Calculated properties

Crystal & Symmetry & System & Method & Upper cut-off frequency enclosing 50% of the integrated spectral thermal conductivity κ(ω) for 100 nm grains [cm^-1] & Upper cut-off frequency enclosing 90% of the integrated spectral thermal conductivity κ(ω) for 100 nm grains [cm^-1] \\
\hline
manganese sulfate (MnSO4) & Pmn21, orthorhombic & temperature: 600 K & r2SCAN+U & 71 & 217 \\